Simulation summary

* YSc$_{4}$N$_{5}$ [R$\bar{3}$m, No. 166], ε = +2% along [1$\bar{1}$00], all other strain components zero: DFT-r2SCAN strain energy per atom 5.488 meV per atom, uniaxial tensile stress (negative in compression) 7.648 GPa
* In$_{2}$GeS$_{4}$ [Pnma, No. 62]: DFT-r2SCAN bulk-to-shear modulus ratio 2.01, speed of sound (longitudinal) 4.06 km/s, shear-wave speed c$_{s}$ 2.22 km/s, average sound velocity 2.48 km/s, characteristic Debye temperature Θ 260 K, minimum lattice thermal conductivity 0.59 W/m·K
* BaCu$_{2}$P$_{2}$ [P4/nmm, No. 129]: DFT-PBEsol average DOS within approximately ±0.2 eV of the Fermi level 0.378 states/eV per atom
* In$_{5}$AuSb$_{6}$ [C222, No. 21]: PET-MAD-S 1.6 (machine-learned potential) B$_{0}$ 47 GPa
* TiPdNiIn [F-43m]: DFT-HSE06 lowest Γ-point phonon frequency excluding acoustic modes (imaginary reported as negative) 80.59 cm⁻¹
* 80.2SiO$_{2}$-11.4La$_{2}$O$_{3}$-8.4Al$_{2}$O$_{3}$ glass (mol%): r²SCAN+rVV10 (remark: a learned potential made the glass; this method failed its lab check; its conductivities tend to be low) Allen-Feldman thermal conductivity at 600 K 0.890 W/m·K
* KSn$_{2}$Cl$_{5}$ [I4/mcm, No. 140]: r²SCAN+rVV10 elastic stiffness C11 36.2 GPa, elastic stiffness C12 13.4 GPa, elastic stiffness C13 10.4 GPa, elastic stiffness C33 25.1 GPa, elastic stiffness C44 10.1 GPa, elastic stiffness C66 15.3 GPa
* Sc$_{6}$Al$_{2}$O [Fm$\bar{3}$m, No. 225], (100) surface: DFT-r2SCAN E$_{surf}$ 1.30 J/m²